{"formula": "Ga1 In1 Se3 Te1 Zn1", "sg": "P1", "xc": "r2SCAN+rVV10", "specific heat at constant volume at 298 K [J g⁻¹ K⁻¹]": 0.271}
{"formula": "Bi1 Rb1 S2", "sg": "R-3m", "xc": "r2SCAN+rVV10", "specific heat at constant volume at 298 K [J g⁻¹ K⁻¹]": 0.267}
{"formula": "churchite-(Y) (YPO4·2H2O)", "xc": "r2SCAN+rVV10", "specific heat at constant volume at 298 K [J g⁻¹ K⁻¹]": 0.745}
{"formula": "Ge1 Mg2 P4 Sn1", "sg": "I-4", "xc": "DFT (r2SCAN)", "specific heat at constant volume at 298 K [J g⁻¹ K⁻¹]": 0.481}
{"formula": "HfZr2S6", "sg": "C2/m", "xc": "r2SCAN+rVV10", "specific heat at constant volume at 298 K [J g⁻¹ K⁻¹]": 0.365}
{"formula": "K2Pd(SO4)2", "sg": "P-1", "xc": "DFT (r2SCAN)", "specific heat at constant volume at 298 K [J g⁻¹ K⁻¹]": 0.590}
{"formula": "B3 H12 K1 Zn1", "sg": "R3", "xc": "DFT (r2SCAN)", "specific heat at constant volume at 298 K [J g⁻¹ K⁻¹]": 1.25}
{"formula": "Ba1 O6 Ta2", "sg": "Pbam", "xc": "DFT (r2SCAN)", "specific heat at constant volume at 298 K [J g⁻¹ K⁻¹]": 0.292}
{"formula": "C2 Co1 N7 Sr6", "sg": "P2_12_12", "xc": "DFT (r2SCAN)", "specific heat at constant volume at 298 K [J g⁻¹ K⁻¹]": 0.447}
{"formula": "Er1 F1 S1", "sg": "P4/nmm", "xc": "DFT (r2SCAN)", "specific heat at constant volume at 298 K [J g⁻¹ K⁻¹]": 0.307}
{"formula": "La1 Mg2 N4 Nb1", "sg": "Pmn2_1", "xc": "DFT (r2SCAN)", "specific heat at constant volume at 298 K [J g⁻¹ K⁻¹]": 0.447}
{"formula": "BaMg2Hf2O7", "sg": "I4/mmm", "xc": "DFT (r2SCAN)", "specific heat at constant volume at 298 K [J g⁻¹ K⁻¹]": 0.363}
{"formula": "pyroxene NaGe2VO6", "xc": "r2SCAN+U", "specific heat at constant volume at 298 K [J g⁻¹ K⁻¹]": 0.581}
{"formula": "Cs3 H1 O8 Se2", "sg": "P2_1/m", "xc": "DFT (r2SCAN)", "specific heat at constant volume at 298 K [J g⁻¹ K⁻¹]": 0.376}
{"formula": "alpha-CrPO4", "xc": "r2SCAN+U", "specific heat at constant volume at 298 K [J g⁻¹ K⁻¹]": 0.636}
{"formula": "Al2 Mg1 O6 V1", "sg": "P1", "xc": "r2SCAN+U", "specific heat at constant volume at 298 K [J g⁻¹ K⁻¹]": 0.755}
{"formula": "Ge1 Na1 O4 Sm1", "sg": "Pnma", "xc": "DFT (r2SCAN)", "specific heat at constant volume at 298 K [J g⁻¹ K⁻¹]": 0.441}
{"formula": "Hf1 S6 Ti1", "sg": "Pm", "xc": "r2SCAN+rVV10", "specific heat at constant volume at 298 K [J g⁻¹ K⁻¹]": 0.418}
{"formula": "Al1 Ga3 O6", "sg": "R-3", "xc": "DFT (r2SCAN)", "specific heat at constant volume at 298 K [J g⁻¹ K⁻¹]": 0.535}
{"formula": "MgCdSeS", "sg": "R3m", "xc": "r2SCAN+rVV10", "specific heat at constant volume at 298 K [J g⁻¹ K⁻¹]": 0.372}
{"formula": "Be1 Hg1 Te2", "sg": "Cm", "xc": "r2SCAN+rVV10", "specific heat at constant volume at 298 K [J g⁻¹ K⁻¹]": 0.197}
{"formula": "Ba3ScIrO6", "sg": "R-3c", "xc": "DFT (r2SCAN)", "specific heat at constant volume at 298 K [J g⁻¹ K⁻¹]": 0.307}
{"formula": "Mg1 Ni2 O6 Te1", "sg": "P2_1/c", "xc": "r2SCAN+U", "specific heat at constant volume at 298 K [J g⁻¹ K⁻¹]": 0.510}
{"formula": "Cd1 S4 Sn1 Tl2", "sg": "I-42m", "xc": "r2SCAN+rVV10", "specific heat at constant volume at 298 K [J g⁻¹ K⁻¹]": 0.245}
{"formula": "Ca2SiSe4", "sg": "Pnma", "xc": "r2SCAN+rVV10", "specific heat at constant volume at 298 K [J g⁻¹ K⁻¹]": 0.380}
{"formula": "arsenopyrite FeAsS", "xc": "DFT (r2SCAN)", "specific heat at constant volume at 298 K [J g⁻¹ K⁻¹]": 0.390}
{"formula": "Ba1 Ca1 O12 P4", "sg": "P2_1/c", "xc": "DFT (r2SCAN)", "specific heat at constant volume at 298 K [J g⁻¹ K⁻¹]": 0.585}
{"formula": "NH4VO(PO4)·H2O", "sg": "P2_1", "xc": "r2SCAN+U+rVV10", "specific heat at constant volume at 298 K [J g⁻¹ K⁻¹]": 0.952}
{"formula": "F8 Ni2 Sr1", "sg": "C2", "xc": "r2SCAN+U", "specific heat at constant volume at 298 K [J g⁻¹ K⁻¹]": 0.630}
{"formula": "MgNi2O3", "sg": "Immm", "xc": "r2SCAN+U", "specific heat at constant volume at 298 K [J g⁻¹ K⁻¹]": 0.616}
{"formula": "O7 Te1 Th1 W1", "sg": "P2_1/c", "xc": "DFT (r2SCAN)", "specific heat at constant volume at 298 K [J g⁻¹ K⁻¹]": 0.289}